r2SCAN+rVV10 gives monoclinic Ca2InSbAs in P2_1/m (remark: metallic, and in good metals electrons carry most of the heat) a bulk-to-shear modulus ratio of 1.75, a longitudinal speed of sound of 4.28 km s⁻¹, a transverse elastic wave velocity vt of 2.44 km s⁻¹, a Debye-averaged speed of sound of 2.71 km s⁻¹, a θ_Debye of 268 K and a κph,min of 0.56 W/m·K.

Measurements on LaRu4Sb12 (Im-3) find a = 9.278 Å (filled skutterudite, high-pressure synthesis). vdW-DF3-opt2 predicts that LaRu4Sb12 in Im-3 has a lattice parameter a of 9.343 Å.

r2SCAN+U shifted to the HSE06 gap gives tetragonal CaMg30CoO32 in P4/mmm a RI (long-wavelength limit) of 1.70, a high-frequency relative permittivity of 2.89, an index of refraction at 589 nm of 1.72, an optical birefringence (λ → ∞) of 0.003, an optical anisotropy Δn (589 nm) of 0.003 and an Abbe no. of 65.

r2SCAN meta-GGA gives tetragonal Pd2RhSn in P4/mmm a main component Vzz of the EFG tensor at Sn of 3.73 ×10²¹ V/m² and a quadrupole asymmetry parameter for tin of 0.00.

HSE06 hybrid DFT gives the vacancy-hafnium pair (V_{Ge}–Hf_{Ge}) in alpha-quartz GeO2 in P3_121 (remark: the host may rearrange around Hf_Ge–v_Ge(+2); a lower state of Hf_Ge–v_Ge(+2) may be missing; v_Ge can rearrange into a lower defect) a complex binding energy (positive if bound) for (Hf_{Ge}-V_{Ge}) (q = +2) from Hf_{Ge} (q = +1) + V_{Ge} (q = 0) + h⁺ of 2.46 eV.

r2SCAN+rVV10 gives Cd(0001) on top of VN(001) (rock salt type) a work of separation W_sep of 0.89 J m-2, a work of adhesion Wad (at most 2γ_metal) of 0.89 J m-2, a contact angle θ of 21 ° and an interfacial distance of 2.72 Å.

r2SCAN meta-GGA gives hexagonal Hf2TiAl3 in P6_3/mmc an absolute local spin moment on Ti including SOC of 0.58 Bohr magnetons and a net μ_spin (SOC) of 0.84 μB per formula unit.

r2SCAN+rVV10 gives a film of rhombohedral Ga2O3(0001) on InP(111)B a work of separation W_sep of 1.48 J m-2, a shortest film–substrate distance of 2.07 Å and an interface dipole potential step ΔV of 0.780 eV.

r2SCAN meta-GGA gives cubic Rh2ZnGa in Fm-3m an unscreened Drude plasma energy of 6.07 eV, a lowest plasmon frequency of 14.28 eV, an absorptance averaged over the solar spectrum in the opaque limit of 43 %, a T_vis of a 10 nm film of 26 % and an avg. Im ε_inter for λ from 800 to 2500 nm of 13.

r2SCAN+rVV10 gives tetragonal TlPb8O4Br9 in P4/n an effective mass of electrons in the (001) plane of 0.84 m_e and a c-axis electron effective mass of 0.86 m_e.

r2SCAN meta-GGA gives orthorhombic MgPd2PtO6 in Cmmm a square root of the per-axis mean-square displacement (MSD) of Mg at 0 K of 0.058 Å, a square root of the per-axis mean-square displacement (MSD) of Pd at 0 K of 0.028 Å, a square root of the per-axis mean-square displacement (MSD) of Pt at 0 K of 0.026 Å and a square root of the per-axis mean-square displacement (MSD) of O at 0 K of 0.050 Å.

r2SCAN+rVV10 gives SrBi2Te4 in Cmcm a shortest Bi–Te bond length of 3.04 Å and a shortest Sr–Te bond length of 3.24 Å.

HSE06 + SOC gives n-type carriers in monoclinic CaCuScSe3 in P2_1/m a maximum S²σ/τ at room temperature of 6.7 ×10¹⁰ W/(m K² s), a maximum S²σ/τ at 600 K of 13 ×10¹⁰ W/(m K² s) and a maximum S²σ/τ at 900 K of 19 ×10¹⁰ W/(m K² s).

r2SCAN meta-GGA gives rhombohedral Ti13Rh8Al9 in R3m a mean Bader basin volume V_Bader of Ti of 11.2 Å³, a mean Bader basin volume V_Bader of Rh of 28.8 Å³ and a mean Bader basin volume V_Bader of Al of 9.6 Å³.

r2SCAN+rVV10 predicts that triclinic C10H16N6S in P-1 has a C 2p PDOS per atom integrated over occupied states of 2.6, an occupied C 2p band center relative to the valence band maximum of -5.78 eV, a H 1s PDOS per atom integrated over occupied states of 0.6, an occupied H 1s band center relative to the valence band maximum of -5.79 eV, a N 2p PDOS per atom integrated over occupied states of 3.4 and an occupied N 2p band center relative to the valence band maximum of -4.96 eV.

DFT (PBEsol) predicts that orthorhombic Sc3S4 in Cmmm (wavelength: 1064, thickness: 10) has an a* of -5, a b* of -8, a chroma √(a*² + b*²) of 10, a planar-surface αs of 64 %, a visible light transmittance of a film 10 nm thick of 63 % and a hyperbolic bandwidth of 0.10 eV.

r2SCAN meta-GGA gives tetragonal Ca2CoNi3Ge4 in P-4m2 a Co quadrupolar coupling constant CQ (absolute value) of 14.2 MHz and a position of the highest-frequency peak in the cobalt NQR spectrum of 3.03 MHz.

r2SCAN meta-GGA gives trigonal CaAl2Si2 in P-3m1 a plasma frequency of 1.35 eV, a root-mean-square Fermi velocity of 4.01 ×10⁵ m/s, a product of resistivity and mean free path of 116 ×10⁻¹⁶ Ω m², a minimum plasma frequency of 0.90 eV, a largest principal value of ωp of 1.52 eV and a resistivity × MFP along the best axis of 94.3 ×10⁻¹⁶ Ω m².

r2SCAN+rVV10 predicts that orthorhombic C6H4CdN2O4S3 in P2_12_12_1 has an effective mass of electrons of 15.00 m_e.

r2SCAN+rVV10 predicts that RbSb2Se4 in P-1 has an enthalpy of formation of -0.59 eV atom⁻¹.

r2SCAN meta-GGA predicts that hexagonal Zr3CoGa5 in P-62m has a lightness in the CIE L*a*b* color space of 78, a CIELAB a* (+ red, − green) of 2, a b* (CIELAB color) of 4 and a C*ab of 5.

r2SCAN meta-GGA gives Sr2PdAg3 in Pmm2 a shortest Pd–Ag bond length of 2.69 Å, a distance between nearest silver atoms of 2.72 Å, a shortest Sr–Pd bond length of 3.27 Å and a shortest Sr–Ag bond length of 3.29 Å.

HSE06 hybrid DFT predicts that the S-on-As substitutional defect at the interface of Al0.25Ga0.75As on (001)-oriented GaAs (areal density 1.56 × 10¹⁴ cm⁻²) has a segregation energy from bulk GaAs of -0.08 eV, a segregation energy from bulk Al0.25Ga0.75As of 0.00 eV and an impurity energy difference (Al0.25Ga0.75As bulk minus GaAs bulk) of -0.08 eV.

HSE06 hybrid DFT predicts that orthorhombic Cs2TiS3 in Cmcm has a calculated Eg of 2.19 eV.

r2SCAN+rVV10 gives a film of SnO2(100) on Ca3WO6(010), coincidence cell 2 a work of separation W_sep of 2.20 J m-2, a shortest film–substrate distance of 2.01 Å and an interface dipole potential step ΔV of 2.24 eV.

r2SCAN meta-GGA predicts that orthorhombic SrPt2Zn5 in Immm has a volume of 18.6 Å³/atom.

r2SCAN meta-GGA gives tetragonal Zn3Sc2Os in P4/mmm (remark: doubtful) an average DOS within approximately ±0.2 eV of the Fermi level of 0.330 states/eV per atom.

r2SCAN meta-GGA gives triclinic Bi3O2(PO4)2 in P-1 an average QTAIM charge of Bi of 2.11 e, an average QTAIM charge of P of 3.86 e and an average QTAIM charge of O of -1.40 e.

r2SCAN+rVV10 gives tetragonal HfTe in P4/nmm a worst-axis ρ0λ of 41.9 ×10⁻¹⁶ Ω m².

r2SCAN with HSE06 band edges predicts that a tantalum self-interstitial in gamma-TaON (growth conditions giving the lowest defect formation energy) (remark: further charges may be stable) has a formation energy at the VBM for charge state +5 of -8.78 eV, a formation energy at the VBM for charge state +4 of -6.32 eV, a formation energy at the VBM for charge state +3 of -4.01 eV, a formation energy at the VBM for charge state +2 of -1.10 eV and a formation energy at the VBM for charge state +1 of 1.90 eV.

r2SCAN with HSE06 band edges predicts that Al on Hf's site in Hf3O3N2 in Cmcm (site 4c at 0 0.19 0.25) (remark: further charges may be stable) has an unpaired electron number in the q = 0 state of 1 and an unpaired electron number in the q = -1 state of 0.00.

r2SCAN shifted to the HSE06 gap gives monoclinic Sr2HfSnO6 in P2_1/c a direct-transition absorption onset at α = 1 × 10⁴ cm⁻¹ of 6.26 eV, a calculated onset energy in excess of the band gap Eg of 0.30 eV, a direct-transition absorption onset at α = 10 × 10⁴ cm⁻¹ of 6.69 eV, an optical absorption coefficient for vertical transitions at a wavelength of 589 nm of 0.00 per μm and an ideal solar cell efficiency for a 0.5 μm thick absorber with direct absorption only of 0.0 %.